Calculated properties

* ordered Ga0.875Al0.125Te (P3m1), constrained to the Ga7AlSe8 lattice: rVV10 bulk modulus K 73 GPa
* Fe3Co7 (C2/m): r2SCAN+rVV10 bulk modulus K 208 GPa
* MnPtCr2O8 (Cmmm): r2SCAN+U bulk modulus K 242 GPa
* ThNi3 (Cmcm): r2SCAN+rVV10 bulk modulus K 121 GPa
* BaPd2S4 (P2_1/m): r2SCAN+rVV10 bulk modulus K 56 GPa
* ordered W0.5Mo0.5O3 (P2_1/c): DFT-r2SCAN bulk modulus K 38 GPa
* Sr3Lu2Fe2Nb2As2N6S (I4mm): DFT-r2SCAN bulk modulus K 99 GPa
* CrSI (Pmmn): r2SCAN+rVV10 bulk modulus K 31 GPa